Calculated properties

According to r2SCAN+rVV10, Hg₅Se₄S (space group R3m) has a total spin moment per formula unit of 0.00 μB.

According to HSEsol, PtAgRb₂Br₆ (space group I4/mmm) has a total magnetic moment of 0.62 μB/formula unit.

At the DFT (r2SCAN) level, ReSeTe (space group P-6m2) (remark: another spin order may be lower) shows a M_tot per f.u. of 0.77 μB.

At the DFT (LDA) level, beta-Ca₂SiO₄ shows a total magnetic moment of 0.00 μB/formula unit.

At the DFT (r2SCAN) level, NiCs₃O₃ (space group Cmcm) shows a magnetic moment per formula unit of 0.00 μB.

According to r2SCAN+rVV10, TaAg₃Te₄ (space group P-43m) has a magnetic moment of 0.00 μB/formula unit.

At the DFT (r2SCAN) level, Cs3W2Si2N8 (space group I-42d) (remark: the magnetic order is undecided) shows a M_tot per f.u. of 0.00 μB.

At the DFT (r2SCAN) level, Ta3O8 (space group Pmma) (remark: the magnetic order is undecided) shows a net moment per formula unit of 1.00 μB.

According to hybrid DFT (HSE06), NiMgLa₂O₆ (space group R-3) has a net magnetic moment of 0.00 μB/formula unit.

According to TASK, NaFeH3 (space group P63/mmc) (remark: another spin order may be lower) has a net moment of 2.27 μB/formula unit.

According to DFT (r2SCAN), Ca3EuO4 (space group P4/mmm) has a magnetic moment of 7.00 μB per formula unit.

According to DFT (r2SCAN), Al₂Cu₃Co₃Ni₂ (space group Pm) (remark: another spin order may be lower) has a M_tot per f.u. of 6.63 μB.

At the r2SCAN+rVV10 level, CrGa₃Te₆ (space group P-1) shows a magnetic moment per formula unit of 0.00 μB.

According to DFT-PBE, IrRhCo₂ (space group Pmm2) (remark: doubtful; another spin order may be lower) has a magnetic moment of 3.76 μB per formula unit.

At the DFT (r2SCAN) level, Cu₂SiO₅ (space group P-1) shows a magnetic moment per formula unit of 0.00 μB.

According to DFT (r2SCAN), Al₄Pt₁₅Mn (space group Cmmm) (remark: the magnetic order is undecided) has a magnetic moment of 0.00 μB/formula unit.